Calculated properties

Within r2SCAN+rVV10, a sheet of monoclinic Mo2S3Se (space group P2_1/m, no. 11) (N = 2 layers) is found to have a cleaving energy of 0.38 J m⁻².
hexagonal UO3 (space group P6_3/mmc, no. 194) (spin-unpolarized) was studied in r2SCAN+U, where its enthalpy of formation equals -2.95 eV/atom. Experiment gives UO3 (phase not stated) a formation enthalpy of -302 kcal/mol (298 K).